Simulation summary

With r2SCAN, we obtain for mercury at the indium position in InNi2La [Pmma, #51] (substituted fraction x = 1/8) a density of states N(E) averaged over approximately EF ± 0.4 eV of 0.655 states/eV per atom.
Calculations on ordered Hf0.2Ti0.8N [I4/mmm, #139] with LDA yield a density of states N(E) averaged over approximately EF ± 0.4 eV of 0.422 states/eV per atom.